Simulation summary

## glassy Zn0.8Mg0.11Ga0.09Ox
r2SCAN+rVV10 results
remark: a learned potential made the glass
average Born effective charge of Ga: 2.77 e
average Born effective charge of Mg: 2.01 e
average Born effective charge of O: -2.02 e
average Born effective charge of Zn: 2.05 e

## triclinic C14H14MnN10 (space group P-1)
r2SCAN+rVV10 results
net spin moment: 0.00 μB per atom

## rhombohedral Co(ClO4)2 (cobalt(II) perchlorate) (space group R-3)
r2SCAN+rVV10 results
N_V (300 K): 1.1e+21 cm^-3
spacing between the uppermost valence band and the next one of like spin: 0.02 eV
splitting between the highest spin-up and highest spin-down valence states: 0.72 eV

## tetragonal Cu6NiGe (space group P4/mmm)
HSE results
crystallographic density D_x: 8.78 g/cm^3
energy above the lowest-energy combination of other phases: 113 meV per atom

## tetragonal Bi5Sr8Cl (space group I-4)
r2SCAN+rVV10 results
V_zz at the Cl nucleus: -0.96 ×10²¹ V/m²
asymmetry parameter of the electric field gradient at Cl: 0.00
unsigned quadrupole coupling constant (QCC) of Cl: 1.90 MHz
highest Cl NQR frequency: 0.951 MHz

## orthorhombic Zn2CuPt (space group Pmmn)
r²SCAN results
Pt 5d partial density of states at the Fermi level per eV per Pt atom: 0.24
Cu 3d partial density of states at the Fermi level per eV per Cu atom: 0.11
Zn 3d partial density of states at the Fermi level per eV per Zn atom: 0.008

## Imma SiB3(100) on Fm-3m Xe(100), fit 2
r2SCAN+rVV10 with HSE06 band edges results
barrier height for holes going from SiB3 to Xe: 2.72 eV
barrier height for electrons going from Xe to SiB3: -2.06 eV

## triclinic FeH2C8O8F12 (space group P-1)
r2SCAN+U+rVV10 results
modulus of rigidity: 4.9 GPa
elastic modulus (E): 12.9 GPa
transverse contraction ratio: 0.32
crystallographic density D_x: 2.31 g/cm^3
bulk modulus B: 11.5 GPa
universal anisotropy factor A_U: 7.2

## rhombohedral ordered Mg0.5Cd0.5I2 (space group R-3m)
r2SCAN shifted to the HSE06 gap with spin–orbit coupling results
RI at 589 nm (polarization ⊥ c): 2.23
n_c(589 nm): 2.19

## tetragonal MgAs2P2 (space group P4_12_12), temperature: 900, bands: hse06, carriers: electrons, doping: 19
perturbation theory (r2SCAN) results
AMSET input high-frequency relative permittivity: 10.1

## monoclinic LaPb2NaBr8 (space group P2/m)
r2SCAN+rVV10 results
electron effective mass m_n* (density of states): 3.8 m₀
N_c at 300 K: 1.9e+20 cm^-3
energy difference between the first and second conduction bands: 0.01 eV
m_h*: 1.5 m₀
density of states effective mass of holes: 2.5 m₀
N_V (300 K): 1e+20 cm^-3

## P6422 TaSi2(10-10) on I41/amd Sn(100), fit 2
r2SCAN+rVV10 results
ideal work of separation: 2.06 J m⁻²
minimum atom–atom distance between film and substrate: 2.78 Å
contact potential across the interface: -0.103 eV